When CeIn3 (Pm-3m) is calculated with r2SCAN, the E_f is -0.54 eV atom⁻¹. When it is measured, the formation enthalpy is -47.88 kcal/mol (AuCu3 type, 298 K, DTA).
We ran r²SCAN+rVV10 on SrThP2 (R-3m) and found that its E_f is -1.63 eV atom⁻¹.
We ran r2SCAN on Ge2P2S6 (P21/c) (at 600 K) and found that its median velocity of phonons carrying heat along the best-conducting direction is 2.0 km/s and its median τ of heat-carrying phonons along the κ_max direction is 7.5 ps.
When the Y2ZrAs3(100) surface (I4/mmm) (8.0 Å film) is calculated with HSE06, the E_vac − E_F is 3.63 eV.
We ran r²SCAN+D3(BJ) on Rb4SeTe (R-3m) and found that its ε_∞ (isotropic average) is 3.178, its orientationally averaged refractive index in the long-wavelength limit is 1.783 and its optical anisotropy Δn (n_e − n_o) is 0.001.
We ran G0W0+BSE on SrCaSb2O4Cl2 (Amm2) and found that its ground-state direct-exciton binding energy is 0.664 eV and its real part of the complex refractive index at 589 nm with excitonic effects is 2.102.
When L-Mg2NF (at 20 GPa) is calculated with PBEsol, the lowest Γ-point phonon frequency excluding acoustic modes (imaginary reported as negative) is 128.7 cm⁻¹, the mean κ_lat (T = 300 K) is 25.22 W/mK, the phonon thermal conductivity perpendicular to the c-axis at room temperature is 29.98 W/mK, the phonon thermal conductivity along the c-axis at room temperature is 15.70 W/mK and the average lattice thermal conductivity of the isotopically pure crystal at room temperature is 26.18 W/mK.
When C6H4ClN3 (Fdd2) is calculated with r²SCAN+rVV10, the Cl 3p orbital occupancy per atom is 4.8 and the Cl 3p-band center vs. VBM (occupied states) is -3.47 eV.
We ran r²SCAN+rVV10 on Pm-3n W(100) on P213 CoSi(100) and found that its ideal work of separation (W_sep) is 4.62 J/m^2, its shortest nearest-neighbour distance across the interface is 2.34 Å and its work function of W minus that of CoSi is 0.65 eV.
We ran r2SCAN on CaMgAg2Ga2 (P-3m1) and found that its Ga quadrupolar coupling constant C_Q (absolute value) is 31.1 MHz and its Ga NQR frequency ν_NQR (highest line) is 15.6 MHz.
We ran PET-OMat-S (machine-learned potential) on YTi2Rh3 (P4/mmm) and found that its C44 is 43.34 GPa, its polycrystalline Poisson's ratio ν (Hill average) is 0.349, its aggregate compressional wave velocity V_P is 4.968 km/s, its polycrystalline transverse sound velocity is 2.389 km/s and its Debye temperature (elastic) is 312.8 K.
We ran r²SCAN+U on K3MoF7 (Cm) and found that its E_hull is 0.0 meV per atom and its D_calc is 3.02 g/cm³.
When Ni7Al (I4/mmm) (+1.5% biaxial strain in the (100) plane) is calculated with PBEsol, the lowest Γ-point phonon frequency excluding acoustic modes (imaginary reported as negative) is 142.0 cm⁻¹.
When LiSc3I8 (R-3m) is calculated with r²SCAN+rVV10, the (ρλ)_max (worst transport axis) is 846 ×10⁻¹⁶ Ω m² and the spin polarisation of the current is 100 %.
We ran LDA on Mg3NBi (Pm-3m) and found that its hole effective mass (harmonic mean over directions) is 0.133 mₑ, its shear modulus (VRH average) is 61.96 GPa, its Young's modulus (Voigt–Reuss–Hill average) is 149.2 GPa, its C11 is 149.6 GPa and its C12 is 51.17 GPa.
We ran r²SCAN+rVV10 on the Au(111) (Fm-3m)/GdNbO4(010) (C2/c) interface (remark: this method failed a lab check: work of separation) and found that its ideal work of separation (W_sep) is 0.57 J/m^2.
We ran r²SCAN+rVV10 with HSE06 band edges on the cadmium self-interstitial in CdZnSe2 (P3m1) (in the growth that favours it most) (remark: further charges may be stable) and found that its formation energy at the VBM for charge state +2 is -0.64 eV, its formation energy at the VBM for charge state +1 is 0.91 eV and its formation energy at the VBM for charge state 0 is 2.46 eV.
We ran r2SCAN on LaSeF (lanthanum fluoroselenide) (P-6m2) (at 300 K) and found that its median mean free path Λ of thermal energy carriers is 27 nm, its median phonon group velocity (heat-carrying modes) is 2.5 km/s and its median heat-carrier lifetime is 10 ps.
We ran HSE06 + SOC on Ag3AsO4 (silver orthoarsenate) (P-43n) and found that its intrinsic carrier concentration n_i at T = 900 K is 6.6e+16 per cm³.
When a neutral silicon monovacancy in Ag2CdSiTe4 (I-42m) (Si-rich) is calculated with r²SCAN+rVV10, the unrelaxed formation energy E_f is 2.89 eV and the change in total magnetic moment is 2.1 μB.
We ran r2SCAN on Sc2Mg3Ag3 (R3m) and found that its E_f is -0.20 eV atom⁻¹.
We ran r2SCAN on MoRe8 (I4/mmm) and found that its lowest Γ-point phonon frequency excluding acoustic modes (imaginary reported as negative) is -72.94 cm⁻¹.
We ran r²SCAN+rVV10 with HSE06 band edges on a film of HfO2(001) (P4_2/nmc) on FeAs2(010) (Pnnm) and found that its hole barrier from HfO2 into FeAs2 is -3.53 eV and its electron barrier from FeAs2 into HfO2 is 1.45 eV.
When NpCl4 (neptunium(IV) chloride) (C2/m) is calculated with HSE06, the calculated band gap is 2.76 eV.
We ran r²SCAN, for its lowest face on orthorhombic nickel monosilicide (Pnma) and found that its γ_s is 1.73 J/m^2 and its work function is 4.79 eV. In the lab, it shows a work function of 4.82 eV.
When selenium on the phosphorus site in Sr3P14 (P2_1/c) (site 4e at 0.43 0.55 0.82, in the growth that favours it most) is calculated with r²SCAN with HSE06 band edges (remark: further charges may be stable), the formation energy at the VBM for charge state +1 is 0.59 eV, the formation energy at the VBM for charge state 0 is 2.16 eV and the formation energy at the VBM for charge state -1 is 3.96 eV.
We ran r²SCAN with HSE06 band edges on the gallium self-interstitial in InGaO3 (R-3) (remark: further charges may be stable) and found that its (+3/+2) defect level above the top of the valence band is 3.27 eV, its (+3/+2) defect level below the bottom of the conduction band is 0.15 eV, its (+2/+1) defect level above the top of the valence band is 3.35 eV, its (+2/+1) defect level below the bottom of the conduction band is 0.07 eV, its (+1/0) defect level above the top of the valence band is 3.40 eV and its donor ionization energy (+1/0) is 0.02 eV.
When Pt(111) in contact with HfO2(111) (baddeleyite type) is calculated with r²SCAN+rVV10 with HSE06 band edges, the electron injection barrier is 2.61 eV. In the lab, Pt on HfO2 shows a Schottky barrier for electrons of 3.3 eV (film, from band gap minus valence band offset, XPS).
We ran r²SCAN+rVV10 on Y6PdTe2 (Pnma) and found that its V_zz(Pd) is 10.4 ×10²¹ V/m², its (V_xx − V_yy)/V_zz at the Pd site is 0.85, its Pd quadrupolar coupling constant C_Q (absolute value) is 166 MHz and its Pd NQR frequency ν_NQR (highest line) is 44.9 MHz.
We ran r2SCAN on Ba2CuSi3 (Fddd) and found that its minimum Cu–Si interatomic distance is 2.40 Å, its shortest Si–Si distance is 2.41 Å and its minimum Ba–Si interatomic distance is 3.43 Å.
We ran HSE06 on kirchhoffite (CsSi2BO6) and found that its calculated min. direct gap is 7.17 eV and its calculated E_g^SOC is 7.17 eV.
When the Mn2Co3Ga(100) surface (Cmmm) is calculated with r2SCAN, the surface energy is 2.14 J/m^2.